Simulation summary

DFT (r2SCAN) predicts that Cu4ZnSn [P-1] has a volume of the unit cell (Z = 1) of 82.08 Å³ and a volume per atom of 13.68 Å³.
EAM (force field) gives intermetallic Pt₃Ag₂Cu₂ [C2/m, monoclinic] a unit cell volume (Z = 2) of 202.3 Å³ and a volume per atom of 14.45 Å³.
DFT (PBEsol) predicts that rock-salt RbCl [Fm-3m] has a volume of the unit cell of 280.2 Å³, a number of formula units Z of 4 and a volume per atom of 35.02 Å³.
DFT (r2SCAN) predicts that NbTcO4 [I41md] has a unit cell volume of 271.4 Å³, a number of atoms in the cell of 24 and a volume per atom of 11.31 Å³.
DFT (r2SCAN) predicts that Rb2Pb4O7 [P-1] has a volume of the unit cell of 498.9 Å³ and a number of atoms in the cell of 26.
HSEsol predicts that the barium zinc silicide BaZn₂Si [Cmcm, orthorhombic] has a cell volume (16 atoms) of 357.9 Å³.
DFT (PBEsol) predicts that AlIn₂Sb₂As [P3m1, trigonal] has a unit cell volume of 182.1 Å³, a number of atoms in the cell of 6 and a volume per atom of 30.36 Å³.
DFT (r2SCAN) gives intermetallic Y₂AgAu₃ [P3̄m1, trigonal] a unit cell volume of 255.1 Å³ and a number of formula units Z of 2.
DFT (r2SCAN) gives the rubidium tin magnesium telluride Rb₂SnMg₂Te₄ [C2/m, monoclinic] a volume of the unit cell of 659.3 Å³ and a number of atoms in the cell of 18.
MACE-MPA-0 (machine-learned potential) predicts that AlSrSiH [P3m1, trigonal] has a volume of the unit cell (4 atoms) of 75.59 Å³.
r2SCAN+rVV10 predicts that tetragonal BiOCl [P4/nmm, tetragonal] has a unit cell volume (Z = 2) of 111.4 Å³.
OFR2 gives intermetallic PdAuIn₂ [P3̄m1, trigonal] a unit cell volume of 83.39 Å³ and a number of atoms in the cell of 4.
DFT-LDA predicts that Sc2CoPb [P4/mmm] has a volume of the conventional unit cell (Z = 1) of 74.00 Å³ and a volume per atom of 18.50 Å³.
PET-MAD-S 1.6 (machine-learned potential) gives intermetallic PtTi₂ [Immm, orthorhombic] a unit cell volume (6 atoms) of 99.54 Å³ and a volume per atom of 16.59 Å³.
DFT (PBEsol) gives ordered In₀.₇₅Al₀.₂₅As [Amm2, orthorhombic] a volume of the unit cell (16 atoms) of 427.6 Å³.
hybrid DFT (HSE06) predicts that the sodium yttrium beryllium fluoride NaYBe₂F₈ [I4̄m2, tetragonal] has a unit cell volume (Z = 2) of 281.5 Å³.
DFT (PBEsol) gives PbSnLi₄S₄Se₂ [Cm, monoclinic] a unit cell volume (24 atoms) of 559.8 Å³ and a volume per atom of 23.32 Å³.
r2SCAN+U gives the cesium manganese oxide CsMn₃O₆ [C2, monoclinic] a unit cell volume of 311.8 Å³ and a number of atoms in the cell of 20.
DFT (PBEsol) predicts that AlBNSb [R3m] has a unit cell volume (hexagonal axes) of 173.1 Å³ and a number of atoms in the cell of 12.
hybrid DFT (HSE06) gives Zr2CoGe [P21/m] a unit cell volume of 141.0 Å³ and a number of formula units Z of 2.
DFT (PBEsol) gives BaHfN2 [I-42d] a conventional cell volume of 298.2 Å³ and a number of formula units Z of 4.
r2SCAN+rVV10 gives NaPb12MoS14 [R-3] a unit-cell volume (hexagonal axes, 84 atoms) of 2130 Å³.
PBE0 gives rock-salt CaTe a unit cell volume of 259.9 Å³ and a number of formula units Z of 4.
DFT (r2SCAN) gives intermetallic BaZnSn₂ [Cmcm, orthorhombic] a unit cell volume of 466.2 Å³, a number of atoms in the cell of 16 and a volume per atom of 29.14 Å³.